Simulation summary

With strained cells' levels (r2SCAN, without spin-orbit coupling), we obtain for Pb3Ba2O8 [No. 12] (temperature: 900, bands: hse06, carriers: electrons, doping: 19) an electrons' deformation potential of 3.0 eV. Calculations on SnAlKSb2 [No. 156] (temperature: 300, bands: hse06, carriers: electrons, doping: 19) with strained cells' levels (r2SCAN, without spin-orbit coupling) yield an electrons' deformation potential of 1.2 eV. With strained cells' levels (r2SCAN, without spin-orbit coupling), we obtain for Rb2As3 [No. 69] an electrons' deformation potential of 1.3 eV. With strained cells' levels (r2SCAN, without spin-orbit coupling), we obtain for stannite InZn2CuSe4 an electrons' deformation potential of 5.4 eV. With strained cells' levels (r2SCAN, without spin-orbit coupling), we obtain for olivine-type Mg2SiS4 [Pnma] an electrons' deformation potential of 3.1 eV. With strained cells' levels (r2SCAN, without spin-orbit coupling), we obtain for sulvanite copper niobium selenide an electrons' deformation potential of 2.3 eV.